First-principles data

PET-MAD-S 1.6 (machine-learned potential) gives orthorhombic Cu₅Au₃In (Imm2) a bulk modulus B_0 of 121 GPa.
HSE06 gives TiN (P-62m) a frequency of the lowest Γ-point optical mode (negative values denote imaginary frequencies) of 177.7 cm^-1.
r2SCAN predicts that tetragonal NbAuZn₂ (P4/mmm) (remark: metallic, and in good metals electrons carry most of the heat) has a Pugh's ductility index (B/G) of 2.86, a longitudinal sound velocity of 4.42 km/s, a transverse wave speed c_T of 2.16 km/s, an average elastic wave velocity v_m of 2.42 km/s, a θ_D of 288 K and a κ_min of 0.77 W m⁻¹ K⁻¹.
r2SCAN predicts that triclinic Mn₇Al₁₂ (P-1) has a largest sphere-integrated spin magnetisation of 3.08 Bohr magnetons.
r2SCAN gives Bi3O4Cl (P4/mmm) a basal-plane hole effective mass of 2.3 m0.
r2SCAN gives Ba5(BO3)3(CN) (C2221) a C44 of 19.4 GPa, a C55 of 22.0 GPa and a C66 of 16.3 GPa.
HSE06 gives zirconium substituting for lanthanum in monoclinic La₃SbO₃ (C2/m) (crystallographic site 4i, (x, y, z) = (0.13, 0, 0.9)) a transition level ε(-2/-3) measured from the VBM of 1.05 eV and a transition level ε(-2/-3) measured down from the CBM of 0.25 eV.
r2SCAN with HSE06 band edges gives fluorine substituting for sulfur in tetragonal Be₂SeS (I-42d) (at the chemical potential limit most favorable to the defect) a formation energy at the VBM for charge state +1 of -0.16 eV and a formation energy at the VBM for charge state -1 of 6.16 eV.
r2SCAN predicts that Y2CoIr3 (R-3m) has a mean Bader basin volume V_Bader of Y of 13.9 Å³, a mean Bader basin volume V_Bader of Co of 12.8 Å³ and a mean Bader basin volume V_Bader of Ir of 21.0 Å³.
HSE06+BSE predicts that triclinic InBrCl₂ (P1) has a lowest direct exciton binding energy of 1.260 eV, a lowest dipole-allowed exciton energy of 3.526 eV and a 589 nm refractive index with excitonic contributions included of 2.018.
PBEsol gives LuNi2P2 (P-3m1) a ρ_0λ along c of 11.43 10⁻¹⁶ Ω m².
r2SCAN+rVV10 gives tetragonal SnSb (I4mm) a Sb 5p PDOS per atom integrated over occupied states of 3.3 and a Sb 5p-band center vs. E_F (occupied states) of -2.94 eV.